1. Co6NiPd (space group Pmm2): EAM (force field) ΔH_mix relative to Co3Ni (P-6m2) and Co3Pd (P-6m2) 4.864 meV/atom